Crystal  Symmetry  Functional  Result
Cs2ZnCl5  P4/mmm  DFT-PBEsol  unit cell volume (8 atoms) 245.5 Å³
Pb3TiO5 (lead titanium oxide)  P2_1  DFT-r2SCAN  unit-cell volume (18 atoms) 325.1 Å³
Ba5Ca3Nb9O27 (barium calcium niobium oxide)  Cm  DFT-r2SCAN  unit-cell volume (88 atoms) 1248 Å³
CuPt-ordered InGaP2  R3m  MACE-MPA-0+D3(BJ) (machine-learned potential)  unit-cell volume (hexagonal axes, 12 atoms) 277.7 Å³
AlB2-type NbB2  -  MACE-MPA-0 (a learned potential that was trained on PBE), at its own relaxed structure and not DFT's  cell volume (3 atoms) 28.62 Å³
LaFeIrSi2 (lanthanum iron iridium silicide)  I-4m2  MACE-MPA-0 (machine-learned potential)  unit cell volume 170.5 Å³; number of formula units Z 2
CaRe2O8 (calcium rhenium oxide)  P-3  DFT-r2SCAN  conventional cell volume (Z = 3) 544.2 Å³; volume per atom 16.49 Å³
MnP-type NiSi  Pnma  MACE-MPA-0 (machine-learned potential)  unit cell volume 96.61 Å³; number of atoms in the cell 8; volume per atom 12.08 Å³
IrSbTe  P2_13  DFT-r2SCAN  conventional cell volume (12 atoms) 268.1 Å³; volume per atom 22.34 Å³
In3AlAs3N  R3m  DFT-HSE06  cell volume V (hexagonal axes) 562.4 Å³; number of formula units Z 3
Pb4SSe2Te  R3m  PET-OMAD-S (machine-learned potential)  cell volume V (hexagonal axes) 694.0 Å³; number of atoms in the cell 24; volume per atom 28.92 Å³
ZnCd7S8 (zinc cadmium sulfide)  Cm  MACE-MPA-0 (machine-learned potential)  volume of the unit cell (32 atoms) 815.1 Å³